Calculated properties

vdW-DF2 gives trigonal CaYLi2Pb2 intermetallic (P-3m1) (remark: doubtful: it includes the strain energy of another functional's geometry) a formation enthalpy of -0.48 eV per atom.

r2SCAN+rVV10 gives InSn2Bi (I4/mmm) a reflectance at 450 nm of 88 %, a reflectance at 550 nm of 88 %, a reflectance at 633 nm of 88 % and a reflectance at 650 nm of 88 %.

DFT (r2SCAN) predicts that cubic rubidium mercury fluoride Rb3Hg4F12 (Im-3) (remark: metallic, and in good metals electrons carry most of the heat) has a B/G of 3.37, a longitudinal sound velocity v_L of 3.66 km/s, a sound velocity v_T (shear mode) of 1.69 km/s, a mean acoustic wave velocity of 1.90 km/s, a Debye temperature θ_D of 213 K and a κ_L,min of 0.55 W/(m·K).

DFT (r2SCAN) predicts that zinc blende GaAs has an electronic dielectric permittivity ε_el (r2SCAN meta-GGA) of 11.64. Experimentally, it has an electronic permittivity of 10.6 (linear fit below 600 K, extrapolated to 0 K).

DFT (r2SCAN) predicts that ScTi2Ni2 (P4/mbm) has a modulus of rigidity (G) of 34.6 GPa, a tensile modulus of 95.4 GPa, a Poisson's ratio σ of 0.38, a ρ of 5.63 g/cm3, a hydrostatic bulk modulus of 129 GPa and an elastic anisotropy index Aᵁ of 0.82.

r2SCAN with HSE06 band edges gives Si on Al's site in CaAl2O(BO3)2 (R-3c) (in the growth that favours it most) a defect formation energy ΔH_D,q (q = +1, E_F = E_V) of -3.43 eV, a defect formation energy ΔH_D,q (q = 0, E_F = E_V) of 1.62 eV and a defect formation energy ΔH_D,q (q = -1, E_F = E_V) of 7.89 eV.

PET-OMat-S (machine-learned potential) predicts that tetragonal Ti3Co2Cu intermetallic (P4/mmm) has a lowest Γ-point phonon frequency excluding acoustic modes (imaginary reported as negative) of 84.31 cm^-1.

r2SCAN+rVV10 predicts that tetragonal cesium manganese arsenide CsMnAs (P4/nmm) has a first moment of the normalized cesium partial phonon density of states of 67 cm^-1, a first moment of the normalized manganese partial phonon density of states of 161 cm^-1 and a first moment of the normalized arsenic partial phonon density of states of 144 cm^-1.